Computed values

alpha-zinc pyrovanadate by r²SCAN → unit cell volume 579.9 Å³, number of atoms in the cell 44, volume per atom 13.18 Å³
orthorhombic Sn2Ti (space group Fddd, #70) by optPBE-vdW → unit cell volume (Z = 8) 520.0 Å³, volume per atom 21.67 Å³
rhombohedral Y2CaCF4 (space group R-3m, #166) by r²SCAN → unit cell volume (hexagonal axes, Z = 3) 340.6 Å³
YHfN2 (space group R-3m) by PBEsol → unit cell volume (hexagonal axes) 151.4 Å³, number of formula units Z 3